Simulation summary

r2SCAN+D3(BJ) predicts that SbO2At (Cmcm) (-2% biaxial strain in the (001) plane) has a longest distance from Sb to its first shell of neighbours of 2.127 Å and a strain normal to the (001) plane of 1.047 %.